Within r²SCAN, Na3BiO4 (P2/c) is found to have a bulk modulus of 69 GPa.
the mercury molybdenum telluride HgMo3Te3 (P6_3/m) was studied in BEEF-vdW, where its total magnetic moment per atom equals 0.00 μB/atom.
TlMnGeSe3 (P2_1/m) was studied in r2SCAN+rVV10, where its Tl-6s N(EF) per eV per Tl atom equals 0.035, its Tl-6p N(EF) per eV per Tl atom equals 0.12, its Mn-3d N(EF) per eV per Mn atom equals 0.53, its Ge-4s N(EF) per eV per Ge atom equals 0.069, its Ge-4p N(EF) per eV per Ge atom equals 0.085 and its Se-4p N(EF) per eV per Se atom equals 0.35.
Ca4SbBr5 (I4_1/amd) (temperature: 300, bands: hse06, carriers: holes, doping: 19) was studied in strained cells' levels (r2SCAN, without spin-orbit coupling), where its deformation potential constant for holes equals 0.7 eV.
Within HSE06, Al on Zr's site next to Ta on Zr's site in monoclinic ZrO2 (P21/c) (remark: the host may rearrange around Al_Zr–Ta_Zr(+2); the host may rearrange around Al_Zr(+1)) is found to have a pair binding energy (Fermi level at the host's own trapped hole's level, energy released on pairing) of -0.02 eV.
ZnTa4Te4Se4 (F-43m) was studied in r2SCAN+rVV10, where its E above hull equals 0.0 meV per atom, its atomization energy per atom equals 5.00 eV atom⁻¹, its ρ equals 8.35 g/cm^3 and its formation energy per atom including spin-orbit coupling equals -0.694 eV atom⁻¹.
the gallium rhodium fluoride GaRhF6 (R-3) was studied in r²SCAN, where its elastic tensor component C15 equals -10.3 GPa.
Within r2SCAN+rVV10, Pmmn TaNi3(010) on P-6m2 LiPd(10-10) is found to have an ideal work of separation of 3.82 J/m2, a shortest interfacial contact distance of 2.28 angstrom and a ΔΦ (TaNi3 relative to LiPd) of -0.04 eV.
Within r²SCAN, interstitial chlorine segregated at the WSi2(110)/Si(001) interface (0.56×10¹⁴ per cm²) (remark: another sort of site lies lower; an idealized interface; this method failed its lab check) is found to have a ΔE_seg (bulk Si → interface) of -2.76 eV, an energy of segregation to the interface from within WSi2 of -8.75 eV and a Schottky barrier height change for electrons relative to the clean interface of 0.02 eV.
RaSi5PN9 (Cc) was studied in r²SCAN, where its ρ equals 4.58 g/cm^3, its energy above the convex hull of competing phases equals 22 meV per atom and its atomization energy per atom equals 5.68 eV atom⁻¹.
Within r²SCAN, the strontium tin ruthenium oxide Sr3SnRuO7 (I4mm) is found to have a d(log moment)/d(log volume) of 0.44 and a bulk modulus B of 147 GPa.
An O vacancy (V(O)) in brownmillerite Sr2ScGaO5 (site 8c at 0.01 0.75 0.25, in the growth that favours it most) was studied in r2SCAN with HSE06 band edges (remark: further charges may be stable), where its formation energy for EF in the middle of the band gap equals 0.48 eV.
Within r²SCAN, intermetallic Ti2Rh2In3 (R-3m) is found to have a mean net atomic charge of Ti from Bader analysis of 1.35 e, a mean net atomic charge of Rh from Bader analysis of -1.52 e and a mean net atomic charge of In from Bader analysis of 0.11 e.
Sm3NS3 (Pnma) was studied in r²SCAN, where its mh* along c equals 0.85 m0, its hole mass along the b-axis equals 2.4 m0 and its effective mass of holes in the a direction equals 2.6 m0.
ordered Ru2Ge0.5Si0.5 (P4/mmm) was studied in MS-PBEl, where its V/N equals 15.0 Å^3/atom.
the calcium cobalt tin germanide CaCo4Sn4Ge2 (I-42m) was studied in r²SCAN, where its electronic density of states at the Fermi level N(EF) equals 0.43 per eV per atom.
Within HSE06, the C8H7CoN3O2S2(010) surface (P-1) (terminated by H (out of HN), with H, S, half a plane of C, H (out of CH2), CHO (out of C3HO), 2 C (out of C3HO), N, CH (out of CH2), half a plane of C, H, N (out of HN) and CS beneath, from the bulk band edges) is found to have a CBM depth below vacuum of 3.09 eV.
SrGa2Ge2O8 (P-3) was studied in PBEsol, where its bulk modulus equals 87 GPa.
When PdSe2 (Pbca) is measured, the surface electron affinity is 4.35 eV (nanostructure, 10.5 nm thick nanosheet). Within HSE06, the (100) facet of verbeekite (PdSe2) (Se-terminated, with Pd beneath, from the bulk band edges) is found to have a CBM depth below vacuum of 5.36 eV.
P4/nmm ThOTe(001) covered by P6_3/mmc BN(0001) was studied in r2SCAN+rVV10, where its ideal work of separation equals 0.296 J/m2, its shortest interfacial contact distance equals 3.59 angstrom and its interface dipole equals -0.205 eV.
the lead zirconium oxide PbZrO3 (P4mm) was studied in r²SCAN (remark: signs depend on the cell's orientation), where its d31 coefficient for second-harmonic generation equals -6.06 pm/V and its d33 coefficient for second-harmonic generation equals -0.88 pm/V.
Within r2SCAN shifted to the HSE06 gap, the potassium actinium chromium oxide KAcCr2O8 (P-3m1) is found to have an ordinary refractive index at 589 nm of 1.91 and an index of refraction for c-polarized light (589 nm) of 1.96.
Within r²SCAN, the nickel platinum antimonide Ni5Pt6Sb (Immm) is found to have a ρλ along the worst axis of 14.2 ×10⁻¹⁶ Ω m² and a spin polarization of the current of 62 %.
KHI2 (C2/c) was studied in r2SCAN+D3(BJ)-ATM (remark: without LO-TO splitting), where its highest phonon wavenumber at q = 0 (without LO–TO splitting) equals 886 cm⁻¹.